- Ta3In (Pm-3n): MS-PBEl unit cell volume (8 atoms) 147.1 Å³
- Zr5In7Ga5Sn3 (Cccm): DFT (r2SCAN) unit cell volume 1652 Å³, number of atoms in the cell 80
- AcPdPbBi (P4/nmm): DFT-PBE unit cell volume (Z = 2) 237.6 Å³, volume per atom 29.70 Å³
- LaAgHgAs2 (P3m1): r2SCAN+rVV10 unit cell volume (5 atoms) 120.1 Å³
- Ca3InO (Pm-3m): LAK unit cell volume (Z = 1) 118.8 Å³
- Sc2PtZn (Fm-3m): DFT-PBE unit cell volume (Z = 4) 292.7 Å³
- VCrGaC (P-3m1): MACE-MPA-0 (machine-learned potential) unit cell volume 93.28 Å³, number of formula units Z 2, volume per atom 11.66 Å³
- Ge2ZrTiO6 (P4/mmm): DFT-PBE unit cell volume 129.1 Å³, number of atoms in the cell 10
- RbAlSbH (P3m1): DFT-PBEsol unit cell volume 104.5 Å³, number of formula units Z 1
- TbPdC2 (Amm2): SevenNet-0 (machine-learned potential) unit cell volume 111.4 Å³, number of formula units Z 2
- Ti8O13 (R-3): DFT (r2SCAN) unit cell volume (hexagonal axes) 722.0 Å³, number of atoms in the cell 63
- BaHgIn (P63/mmc): DFT (r2SCAN) unit cell volume 197.8 Å³, number of formula units Z 2
- Ga2AlAsSb2 (Imm2): DFT-PBE unit cell volume (12 atoms) 333.7 Å³
- MgSc3Rh3Zn2 (Amm2): DFT-PBEsol unit cell volume 303.4 Å³, number of formula units Z 2
- Cu2SiSe2S (Cmc2_1): DFT (r2SCAN) unit cell volume 467.6 Å³, number of atoms in the cell 24
- NbNiAl2 (I-4m2): DFT-PBE unit cell volume (Z = 2) 118.6 Å³